cubic ErHg₂In (space group Fm3̄m, No. 225)
functional: r²SCAN
remark: 4f moments left out
total magnetic moment per atom: 0.00 μB per atom

μ-phase Ta₇Fe₆
functional: r²SCAN
total magnetic moment per atom: 0.00 μB per atom

Sc5Fe4Ga (space group P4/mmm)
functional: vdW-DF2
total magnetic moment per atom: 0.21 μB per atom

tetragonal ScFe₄As₂(001) (space group P4₂/mnm, No. 136), 9.3 Å film
functional: GGA-PBEsol
total magnetic moment per atom: 1.00 μB per atom

FeNi5Au2N2 (space group I4/mmm)
functional: LDA
total magnetic moment per atom: 0.37 μB per atom

hexagonal close-packed rhenium
functional: r2SCAN+rVV10
total magnetic moment per atom: 0.00 μB per atom

trigonal LiRuF₆ (space group P312, No. 149)
functional: GAM
total magnetic moment per atom: 0.38 μB per atom

orthorhombic BiIrO₃ (space group Cmcm, No. 63)
functional: r2SCAN+rVV10
total magnetic moment per atom: 0.00 μB per atom

monoclinic Cs₂AmO₂F₄ (space group C2/m, No. 12)
functional: r²SCAN
total magnetic moment per atom: 0.33 μB per atom

monoclinic GaNb₃O₉ (space group C2/c, No. 15)
functional: r²SCAN
total magnetic moment per atom: 0.00 μB per atom

Mn2CoZn (space group P4mm), -1.5% biaxial strain in the (100) plane
functional: GGA-PBEsol
remark: doubtful
total magnetic moment per atom: 0.35 μB per atom

triclinic BaCuHg₂F₈ (space group P1̄, No. 2)
functional: r²SCAN
total magnetic moment per atom: 0.00 μB per atom

monoclinic Ca₃Pu₂TaN₆ (space group C2/m, No. 12)
functional: r²SCAN
total magnetic moment per atom: 0.75 μB per atom

cubic NaEuIrH₆ (space group F4̄3m, No. 216)
functional: r²SCAN
total magnetic moment per atom: 0.78 μB per atom

Cd6PdO8 (space group Fm-3m)
functional: r²SCAN
total magnetic moment per atom: 0.00 μB per atom

trigonal BaMn₂FeH₈ (space group P3̄, No. 147)
functional: r²SCAN
total magnetic moment per atom: 0.00 μB per atom

triclinic LiTl₂Er₂W₄O₁₆ (space group P1, No. 1)
functional: r2SCAN+U
remark: 4f moments left out; the magnetic order is undecided
total magnetic moment per atom: 0.04 μB per atom

orthorhombic CoSbTe (space group Pca2₁, No. 29)
functional: r²SCAN
total magnetic moment per atom: 0.00 μB per atom

tetragonal Cu₂SiO₄ (space group I4̄2d, No. 122), +1.6% biaxial strain in the (001) plane, other dimensions held
functional: LDA+U
total magnetic moment per atom: 0.29 μB per atom

trigonal CrFe₃Sb₄(101̄0) (space group P3̄m1, No. 164), 6.8 Å film
functional: r²SCAN
total magnetic moment per atom: 1.32 μB per atom

Ti8TaBi2 (space group C2/m)
functional: r²SCAN
total magnetic moment per atom: 0.00 μB per atom

CrRhPdPt (space group P4mm)
functional: r²SCAN
total magnetic moment per atom: 0.00 μB per atom

orthorhombic lithium chromate(V) (space group P2₁2₁2₁, No. 19)
functional: r2SCAN+U
total magnetic moment per atom: 0.12 μB per atom

KHgFe2I8 (space group P-1)
functional: r2SCAN+U+rVV10
total magnetic moment per atom: 0.00 μB per atom